DFT results

## HfZrN2Se (C2/m)
DFT (PBEsol) results
εs: 24.9

## a-O66.67Hf16.67Si16.67, substitutional hydrogen impurity at the oxygen site (H_{O}), site-averaged
HSE06 hybrid DFT results
remark: this method failed its lab check; a learned potential made the glass
effective U for charge state 0: -0.23 eV

## AgGaSnSiP4 (I-4), carriers: holes, per-atom: 0.1
r2SCAN meta-GGA results
r2SCAN superconducting transition temperature at a doping of 0.1 holes per atom: 8.0 K
r2SCAN superconducting transition temperature from anisotropic theory with 0.1 holes per atom: 8.4 K
EPC constant λ at a p-type doping level of 0.1 holes/atom (r2SCAN): 0.80
logarithmic average frequency of the Eliashberg function α²F(ω) from r2SCAN with 0.1 doped holes per atom: 15.8 meV

## CsLiCeSe3 (cesium lithium cerium selenide) (P21/m)
r2SCAN+rVV10 results
ΔHf: -1.70 eV per atom

## (NH4)2VOF4 (Pna21)
r2SCAN+U+rVV10 results
O 2p orbital occupancy per atom: 4.7
occupied O 2p band center relative to the valence band maximum: -3.25 eV
F 2p orbital occupancy per atom: 5.7
occupied F 2p band center relative to the valence band maximum: -4.27 eV

## CdTe2 (cadmium telluride) (Pa-3), temperature: 600, bands: hse06, doping: 19
Boltzmann transport at a constant relaxation time (r2SCAN's bands fitted to HSE06's, with spin-orbit coupling) results
Seebeck coefficient at 600 K and a hole concentration of 10¹⁹ cm⁻³ in the constant relaxation time approximation: 391 μV K⁻¹
m*_cond (10¹⁹ holes/cm³, 600 K): 0.41 m0
Fermi surface complexity factor at a hole concentration of 10¹⁹ cm⁻³ and 600 K: 4.1
power factor S²σ at optimal hole doping at 600 K for a relaxation time of 10 fs: 30.5 μW/(cm K²)
doping-optimized p-type power factor along the most favorable axis at 600 K for a 10 fs scattering time: 30.5 μW/(cm K²)
best-to-worst-axis S²σ ratio at 600 K, at the hole concentration that maximizes the best-axis S²σ: 1.0

## LaCu2Sb2O4Te2 (I4/mmm)
r2SCAN+rVV10 results
calculated fundamental gap including spin–orbit effects: 0.00 eV

## a-Ge25Sb24Te18Se33 (at.%)
r2SCAN meta-GGA results
remark: a learned potential made the glass
static relative permittivity: 30.753

## intermetallic ZrBi (Cmcm)
r2SCAN+D4 results
total magnetic moment per atom: 0.00 μ_B/atom

## CrNiP (Pnma)
r2SCAN meta-GGA results
bulk modulus B: 172 GPa

## CrMoSe2S2 (P-6m2)
HSE06 hybrid DFT results
calculated minimum direct energy gap: 0.79 eV

## CaTaN2 (R-3m)
r2SCAN meta-GGA results
bulk modulus B: 215 GPa